Compound; Space group; Method; DOS effective mass of electrons m_de [m_e]; Electron effective mass in the lightest direction [m_e]; Largest principal value of the conduction-band effective mass tensor [m_e]; Splitting between the lowest and next conduction bands at the conduction band minimum [eV]; Valence-band DOS effective mass [m_e]; Lowest hole effective mass in any crystal direction [m_e]
Mg4O3(CN2); R-3m; DFT (r2SCAN); 3.46; 1.12; 6.67; 2.81; 5.45; 1.83
InSeCl; Pmmn; r2SCAN+rVV10; 0.32; 0.27; 0.45; 0.28; 1.95; 0.25